First-principles data

Tm-Cu-Ag compound TmCu3Ag2 (R3m); r2SCAN; energy of formation: -0.2 eV per atom
SmHoIn2O6 (Amm2); rev-vdW-DF2; energy of formation: -2.7 eV per atom
rock-salt hafnium carbide; PBE; energy of formation: -1.0 eV per atom [expt.: formation enthalpy -218.8 kJ/mol (cubic, 298 K)]
K2ThWO6 (potassium thorium tungsten oxide) (Fm-3m); r2SCAN; energy of formation: -2.8 eV per atom
MgMoO4·H2O (P-1); r2SCAN; energy of formation: -2.0 eV per atom
LaTa3O9 (P-3m1); r2SCAN; energy of formation: -3.3 eV per atom
TaMoO4 (tantalum molybdenum oxide) (C2/m); r2SCAN; energy of formation: -2.5 eV per atom
GaAl2RhO6 (gallium aluminum rhodium oxide) (R-3); r2SCAN; energy of formation: -2.4 eV per atom